DFT results

Formula & Symmetry & Functional & Cell volume V (Z = 2) [Å³] \\
\hline
Nb$_{4}$MoC$_{5}$ & I4/m & DFT-r2SCAN & 221.4 \\